Ba₂CuMgSb₂F₁₄ (P1̄) | r2SCAN meta-GGA | electron effective mass for density of states calculations: 15 mₑ | CB effective density of states at 300 K: 1.4e+21 cm^-3 | spacing of the two lowest conduction bands in the spin channel of the CBM: 0.83 eV | absolute energy difference between the majority- and minority-spin conduction band edges: 3.06 eV | density of states effective mass of holes: 11 mₑ | hole effective density of states (Nv) at 300 K: 9.5e+20 cm^-3
Ru₂Ir₂Co (Immm) | PET-OMat-S (machine-learned potential) | E_form: 0.0 eV atom⁻¹
Ho₅Au₂Bi (I4/mcm) | r2SCAN meta-GGA | Bi 6p PDOS per atom integrated over occupied states: 3.8 | occupied Bi 6p band centre relative to EF: -2.96 eV
CsMgSbS₃ (P2₁/m) | r2SCAN+rVV10 | electron effective mass along [010]: 0.20 mₑ | me* along a: 2.8 mₑ